Computed values

We ran RPA@r²SCAN on ordered Cs0.5Rb0.5F2 (space group C2/m) (remark: doubtful: the k-mesh, or the interpolation on it, may be too coarse) and found that its energy relative to the Cmmm order is 64.22 meV/atom.